Calculated properties

Crystal	Space group	Case	Functional	Result	observed
LiNiF3	P1	transition: Curie	r2SCAN+rVV10 fit to orders	θ_CW (fit to energies of magnetic configurations) -50 K; spin-wave bandwidth (total-energy mapping method) 32 meV; D_sw (energy-mapping method) 63 meV Å²	-
NiFeF6	P21/c	-	r2SCAN+U fit to orders	θ_CW (fit to energies of magnetic configurations) -294 K	-
cubic F6FeHgRb	F-43m, #216	transition: Néel	r2SCAN+U fit to orders	θ_CW (fit to energies of magnetic configurations) -102 K; spin-wave bandwidth (total-energy mapping method) 8 meV; magnon velocity from energy mapping 5.1 km s⁻¹	-
orthorhombic CoF3	C222_1, #20	transition: Néel	r2SCAN+U fit to orders	θ_CW (fit to energies of magnetic configurations) -463 K; spin-wave bandwidth (total-energy mapping method) 57 meV; magnon velocity from energy mapping 18.9 km s⁻¹	-
tetragonal CoNiO2	P4/mmm, #123	-	r2SCAN+U+rVV10 fit to orders	θ_CW (fit to energies of magnetic configurations) -289 K	-
triclinic CoCrF6	P-1, #2	transition: Curie	r2SCAN+U fit to orders	θ_CW (fit to energies of magnetic configurations) -322 K; spin-wave bandwidth (total-energy mapping method) 54 meV; D_sw (energy-mapping method) 531 meV Å²	-
orthorhombic Cl4Fe2O	Cmc2_1, #36	transition: Néel	r2SCAN+U+rVV10 fit to orders	θ_CW (fit to energies of magnetic configurations) -818 K; spin-wave bandwidth (total-energy mapping method) 25 meV; magnon velocity from energy mapping 10.4 km s⁻¹	-
cubic perovskite Cl3MnTl	Pm-3m, #221	transition: Néel	r2SCAN+U+rVV10 fit to orders	θ_CW (fit to energies of magnetic configurations) -215 K; spin-wave bandwidth (total-energy mapping method) 18 meV; magnon velocity from energy mapping 7.8 km s⁻¹	Curie-Weiss temperature = -231 K (powder, fit above 160 K)